First-principles data

At the r²SCAN+rVV10 level, Cs2Sn2O3 in R-3m shows a unit-cell volume (hexagonal axes) of 532.4 Å³ and a number of formula units Z of 3. According to PBEsol, CoAg in Cmmm has a unit-cell volume of 55.43 Å³, a number of formula units Z of 2 and a volume per atom of 13.86 Å³. At the vdW-DF-cx level, LiTaN2 in I-42d shows a unit-cell volume (Z = 4) of 210.9 Å³. At the r2SCAN level, Y3GaSi3 in Imm2 shows a unit-cell volume of 293.9 Å³ and a number of atoms in the cell of 14. At the HSE06 level, Cu2CdSiS2Te2 in Fmm2 shows a unit-cell volume (32 atoms) of 756.3 Å³. At the PET-OMat-S (machine-learned potential) level, In3AlGa2As6 in P31m shows a unit-cell volume (12 atoms) of 319.8 Å³. At the rev-vdW-DF2 level, CdMgSe2 in Pmmn shows a unit-cell volume of 215.8 Å³, a number of formula units Z of 2 and a volume per atom of 26.98 Å³. At the SCAN+rVV10 level, hafnium disilicide (HfSi2) in P6422 shows a unit-cell volume (Z = 3) of 142.1 Å³. At the PET-OMat-S (machine-learned potential) level, Ge3P4 in P63/m shows a unit-cell volume (Z = 2) of 337.7 Å³. According to r2SCAN, iron palladium (FePd) in R-3m has a unit-cell volume (hexagonal axes, 6 atoms) of 82.62 Å³. At the PBEsol level, TaInF3 in Pm-3m (remark: doubtful: a missing or small moment may come from starting with too little spin, or none) shows a unit-cell volume of 76.33 Å³, a number of formula units Z of 1 and a volume per atom of 15.27 Å³. At the r2SCAN level, Y6ScIn2 in C2/m shows a unit-cell volume (Z = 2) of 529.4 Å³ and a volume per atom of 29.41 Å³. At the PET-OMat-S (machine-learned potential) level, ScNiAl2 in Cmcm shows a unit-cell volume of 256.0 Å³ and a number of atoms in the cell of 16. At the BEEF-vdW level, SrCd2InGe in I4mm shows a unit-cell volume of 273.4 Å³ and a number of atoms in the cell of 10. According to PET-OMat-S (machine-learned potential), ZrTiAg in I4mm has a unit-cell volume (6 atoms) of 116.5 Å³. At the PET-MAD-S 1.6+D3(BJ) (machine-learned potential) level, PbSrTi2O6 in Fm-3m shows a unit-cell volume of 476.4 Å³ and a number of atoms in the cell of 40. At the PBEsol level, FrCuAs in C2/m shows a unit-cell volume (12 atoms) of 371.1 Å³. At the PET-MAD-S 1.6 (machine-learned potential) level, Cu2GePAs in P4mm shows a unit-cell volume of 86.15 Å³ and a number of atoms in the cell of 5. At the SevenNet-l3i5 (machine-learned potential) level, B2 ScZn in Pm-3m shows a unit-cell volume of 37.59 Å³ and a number of formula units Z of 1. According to PBEsol, Cs2LiLuBr6 in P-3m1 has a unit-cell volume (Z = 1) of 327.6 Å³. At the PBE level, NaHFCl in R3m shows a unit-cell volume (hexagonal axes) of 228.9 Å³ and a number of formula units Z of 3. At the AM05 level, CsAlSi in P-6m2 shows a unit-cell volume (3 atoms) of 96.38 Å³ and a volume per atom of 32.13 Å³. According to PBEsol, BaCaMo2O8 in I-4 has a unit-cell volume of 350.2 Å³ and a number of formula units Z of 2. At the r²SCAN+D3(BJ) level, Ca2ScTaO6 in P4/mmm shows a unit-cell volume of 127.4 Å³ and a number of atoms in the cell of 10.